Simulation summary

At the r2SCAN level, ScTa2C3 (Immm) shows a conventional cell volume (Z = 2) of 136.6 Å³.